DFT results

Ba4Bi2O11Sb2 (space group Pm) was studied in r²SCAN, where its conventional cell volume equals 314.3 Å³ and its number of atoms in the cell equals 19.

Within HSE06, CuGe2MnSr (space group I-4m2) is found to have a volume of the conventional unit cell (10 atoms) of 200.2 Å³.

AgK2NaO2 (space group I4/mmm) was studied in PBEsol, where its unit-cell volume equals 250.8 Å³ and its number of formula units Z equals 2.

AlGeN2Ti4 (space group P-6m2) was studied in LDA, where its unit cell volume equals 99.23 Å³, its number of atoms in the cell equals 8 and its volume per atom equals 12.40 Å³.

B2Ir3Sc (space group P6/mmm) was studied in r²SCAN, where its unit cell volume (Z = 1) equals 77.10 Å³.

Within PBE, Mn5PbSeTe5 (space group P3m1) is found to have a cell volume V of 397.4 Å³ and a number of atoms in the cell of 12.

Within r²SCAN, Ni3ZnGa3 (space group Ia-3d) is found to have a volume of the conventional unit cell (Z = 16) of 1452 Å³ and a volume per atom of 12.96 Å³.

Al2Si2Sr (space group I4/mmm) was studied in r²SCAN, where its volume of the conventional unit cell (10 atoms) equals 213.3 Å³ and its volume per atom equals 21.33 Å³.

BaSrPt (space group F-43m) was studied in PBEsol, where its conventional cell volume equals 411.3 Å³, its number of formula units Z equals 4 and its volume per atom equals 34.27 Å³.

Within HSEsol, Ca5Pb2SbBr16 (space group P1) is found to have a cell volume of 856.6 Å³, a number of atoms in the cell of 24 and a volume per atom of 35.69 Å³.

Au6Se5Tl4 (space group P31m) was studied in r²SCAN+rVV10, where its unit cell volume (15 atoms) equals 410.7 Å³.

HfO3V (space group R3c) was studied in r²SCAN+U, where its unit cell volume (hexagonal axes, 30 atoms) equals 351.3 Å³ and its volume per atom equals 11.71 Å³.

A15 Mo3Pt was studied in HSE06, where its unit cell volume equals 121.8 Å³ and its number of formula units Z equals 2.

Within r²SCAN+rVV10, NaVO3 (space group C2/c) is found to have a unit-cell volume of 459.2 Å³ and a number of formula units Z of 8.

Within GFN1-xTB (tight binding), In3P2 (space group R-3m) is found to have a volume of the unit cell (hexagonal axes) of 329.1 Å³ and a number of formula units Z of 3.

KNaCuSi4O10 (space group P-1) was studied in r²SCAN, where its conventional cell volume (Z = 2) equals 455.9 Å³.